Calculated properties

We ran r²SCAN+rVV10 on CuGaTe<sub>2</sub> (110) (I-42d) on top of CaSe (100) (Fm-3m) and found that its work of separation is 0.40 J m⁻², its minimum atom–atom distance between film and substrate is 2.54 Å and its interfacial dipole shift is 1.39 eV.
When FeSn (10-10) (P6/mmm) on top of TiO<sub>2</sub> (101) (P4<sub>2</sub>/mnm) is calculated with r²SCAN+rVV10 (remark: this method failed a lab check: work of separation), the work of separation is 1.23 J m⁻².
When Fm-3m Pt(110) on C2/c CaGa4O7(110) is calculated with r²SCAN+rVV10 (remark: this method failed a lab check: work of separation), the work of separation is 1.89 J m⁻².
We ran r²SCAN+rVV10 on Fm-3m ScAs(100) on F-43m AlP(100) (remark: this method failed a lab check: work of separation) and found that its work of separation is 1.57 J m⁻².